Computed values

a Mg contact on BAs(001) was studied in r2SCAN meta-GGA, where its γ_int equals -0.16 J m-2.

Within r2SCAN meta-GGA, MgBe₂F₆ (space group C2/c, #15) is found to have a ⟨V_Bader⟩(Mg) of 4.5 Å^3, a ⟨V_Bader⟩(Be) of 1.3 Å^3 and a ⟨V_Bader⟩(F) of 14.8 Å^3.

Within r2SCAN meta-GGA, Ca₄Pu₃ZrN₈ (space group R-3m, #166) is found to have an E_coh per atom of 5.41 eV per atom and a crystal density of 7.78 g cm⁻³.

Within r2SCAN meta-GGA, Ti₄Ta₄W₃ (space group C2/m, #12) is found to have an elastic shear modulus of 70.4 GPa, a modulus of elasticity of 188 GPa, a Poisson coefficient of 0.33, a crystal density of 13 g cm⁻³, a bulk modulus of 186 GPa and a universal elastic anisotropy index of 0.07.

the CdGeAs₂(100) [I-42d]/CaTa₄O₁₁(11-20) [P6₃22] heterointerface was studied in r²SCAN+rVV10 with HSE06 band edges, where its valence band offset ΔE_v (positive if lower in CaTa₄O₁₁) equals 3.73 eV and its conduction band offset ΔE_c (positive if lower in CaTa₄O₁₁) equals -0.765 eV.

YHf₂Ir₃ (space group P4/mmm, #123) was studied in r2SCAN meta-GGA, where its free-carrier plasma energy without interband screening equals 3.66 eV, its smallest principal Drude plasma energy ħω_p equals 3.04 eV, its lowest-energy plasmon equals 13.66 eV, its Q_LSP (−ε′/ε″) at 633 nm equals 0.12, its opaque-surface solar absorptance α_sol equals 44 % and its daylight transmission at 10 nm thickness equals 30 %.

Within r2SCAN meta-GGA, Ca2YNbO6 (space group Pc) is found to have an electron effective mass for density of states calculations of 5.2 m_0, an electron effective density of states (Nc) at 300 K of 2.9e+20 cm^-3, a CB1–CB2 separation of 0.00 eV, a hole effective mass m_h* of 7.1 m_0, a hole DOS mass m_dh of 9.9 m_0 and an effective valence band density of states (300 K) of 7.8e+20 cm^-3.

Within r2SCAN meta-GGA, NaYMgWO₆ (space group P2₁, #4) is found to have a volume per atom of 11 Å³ per atom.

Within r²SCAN+rVV10, La₂Sb (space group I4/mmm, #139) is found to have a colour parameter L* of 71, a redness (a*) of 0.00, a b* of 4 and a C* of 4.

A (010) slab of NaNpO₂(CO₃) (space group Pmn2₁, #31) (NaO₂ termination above O) was studied in r2SCAN meta-GGA, where its height of occupied surface states above the valence-band maximum (VBM) equals 0.36 eV, its offset of the empty surface band minimum below the bulk CBM equals 0.54 eV and its isotropic part of the surface stress tensor (positive for tension) equals -0.4 N/m.

ZrTaP (space group Pnma) was studied in r2SCAN meta-GGA, where its compression modulus equals 190 GPa.

Cs2MoBr2Cl4 (space group I4/mmm) was studied in HSE06 hybrid DFT, where its calculated smallest valence-to-conduction band separation at the same k-point equals 1.48 eV.

Cd4SSe3 (space group R3m) was studied in DFT-LDA, where its frequency of the lowest Γ-point optical mode (negative values denote imaginary frequencies) equals 27.83 cm^-1.

Within r²SCAN+SOC, free holes in ErHCl (space group R-3m, #166) (remark: The undoped crystal's own electrons and holes change the coefficient by 10 μV/K or more up to 10²⁰ per cm³ at 300 K, up to 10²⁰ at 600 K and up to 10²¹ at 900 K, and the second set's often at heavier doping and lower temperature too. Those values, of which some even have their sign reversed, hang on the overlap, and on giving electrons and holes the same relaxation time. r2SCAN can close a real gap. In the DFT code and without spin-orbit coupling, HSE06 gives these bands no gap) is found to have a maximum power factor divided by relaxation time at 300 K of 0.26 ×10¹⁰ W/(m K² s), a maximum power factor divided by relaxation time at 600 K of 0.66 ×10¹⁰ W/(m K² s) and a maximum power factor divided by relaxation time at 900 K of 0.63 ×10¹⁰ W/(m K² s).

Within r²SCAN+rVV10, InAs(110) [F-43m] deposited on UO₃(110) [Pm-3m] is found to have a work of separation of 0.99 J m-2, a minimum interfacial distance of 2.18 Å and an interface dipole barrier of -0.57 eV.

Within r²SCAN+rVV10, KCuScSe₃ (space group P2₁/m, #11) is found to have a density of states at the Fermi level of 0.45 per eV per atom.

Within r2SCAN meta-GGA, La₂Mn₂Cu₁₅ (space group R-3m, #166) is found to have a magnetic moment per atom of 0.0 μB/atom.

Within HSE06 hybrid DFT, the complex formed by nitrogen incorporated on the carbon sublattice and the hydrogen interstitial in 3C-carborundum is found to have a binding energy of the complex (isolated defects minus complex) for N_C[+] + Hᵢ[+] -> (N_C–Hᵢ)[2+] of -0.43 eV and a binding energy of the complex (isolated defects minus complex) for N_C[+] + Hᵢ[−] -> (N_C–Hᵢ)[0] of 0.66 eV.

Nb(111) [Im-3m] deposited on Na₂S(111) [Fm-3m] was studied in r²SCAN+rVV10 (remark: this method failed a lab check: work of separation), where its work of separation equals 1.49 J m-2.

Ag₂ZnAuF₆ (space group P-1, #2) was studied in r2SCAN meta-GGA, where its maximum spin moment within an atomic sphere equals 0.52 μB.

Within r²SCAN+U, NaNiP₃O₉ (space group R3, #146) is found to have a magnetization of 0.12 T.

Free holes in GaAlSb₂ (space group P-4m2, #115) was studied in r²SCAN+SOC (remark: The undoped crystal's own electrons and holes change the coefficient by 10 μV/K or more up to 10¹⁸ per cm³ at 600 K and up to 10¹⁹ at 900 K, and the second set's often at heavier doping and lower temperature too. Those values hang on the gap, and on giving electrons and holes the same relaxation time. r2SCAN usually makes a gap too narrow. HSE06 gives these bands a gap of 0.86 eV), where its absolute Seebeck coefficient S(T = 600 K) at doping level N = 1e+18 cm⁻³ equals 493 uV/K, its absolute Seebeck coefficient S(T = 600 K) at doping level N = 1e+19 cm⁻³ equals 314 uV/K, its absolute Seebeck coefficient S(T = 600 K) at doping level N = 1e+20 cm⁻³ equals 144 uV/K and its absolute Seebeck coefficient S(T = 600 K) at doping level N = 1e+21 cm⁻³ equals 56 uV/K.

LiAl₂Ti₂NbO₁₀ (space group Amm2, #38) was studied in r2SCAN meta-GGA, where its volume per atom equals 11 Å³ per atom.

TlMoH2Cl8 (space group P-1) was studied in r²SCAN+U+rVV10, where its average Bader charge of Tl equals 0.84 e, its average Bader charge of Mo equals 2.17 e, its average Bader charge of H equals 0.38 e and its average Bader charge of Cl equals -0.47 e.